Within DFT-r2SCAN, Be on Ga's site next to interstitial H in wurtzite GaN in P63mc is found to have a binding energy of the complex (Be_{Ga}′ + H_{i}^• -> (Be_{Ga}-H_{i})^×, positive = bound) of 1.75 eV.
S on O's site next to interstitial N in monoclinic HfO2 in P21/c was studied in DFT-HSE06 (remark: S_O–N_i(-3) may not be converged; S_O–N_i can rearrange into a lower defect; N_i(-3) can rearrange into a lower defect; the host may rearrange around N_i(-3); N_i can rearrange into a lower defect; a level of S_O–N_i may be missing), where its binding energy of the complex (S_{O}^× + N_{i}′′′ -> (S_{O}-N_{i})′′′, positive = bound) equals 0.45 eV.
Within DFT-HSE06, a Ni–N defect pair (Ni_{i}–N_{Si}) in diamond cubic Si is found to have a binding energy of the complex (N_{Si}^• + Ni_{i}^× -> (N_{Si}-Ni_{i})^•, positive = bound) of 0.33 eV.